{"formula": "Mg6GeO8", "sg": "#225", "xc": "r2SCAN", "dE_g/dT at 300 K [meV/K]": -0.83, "zero-point renormalisation (ZPR) of Eg [meV]": -709, "band gap renormalization at 300 K [meV]": -816, "Eg(300 K) − Eg(0 K) [meV]": -107, "average electronic contribution to the dielectric constant": 3.00}
{"formula": "ordered Mg0.25Cd0.75Te", "sg": "#215", "xc": "r2SCAN", "explicit (electron-phonon) part of the temperature derivative of the energy gap at 300 K [meV/K]": -0.41, "constant-volume zero-point band-gap renormalisation [meV]": -48, "vibrational correction to the static bandgap at 300 K without lattice expansion [meV]": -147}
{"formula": "LiAlMo2O8", "sg": "P-1", "xc": "r2SCAN", "implicit (volume expansion) part of the temperature derivative of the energy gap at 300 K [meV/K]": 0.12, "implicit (lattice dilation) part of the zero-point bandgap correction [meV]": 21, "band gap shift at 300 K due to zero-point and thermal lattice expansion [meV]": 52}